Simulation summary

formula & space group & method & plasma energy of the free electrons [eV] \\
\hline
Sc$_4$Rh$_7$As$_6$ & Im$\bar{3}$m, #229 & r²SCAN, from the optical spectrum & 2.88 \\
Li$_4$Pd$_2$GeTe & P$\bar{4}$m2, #115 & r²SCAN+rVV10, from the optical spectrum & 4.23 \\
Ni$_8$P$_3$ & R$\bar{3}$c, #167 & r²SCAN+rVV10, from the optical spectrum & 1.45 \\
Sc4AsS3 & I4/mmm & r²SCAN, from the optical spectrum & 5.44 \\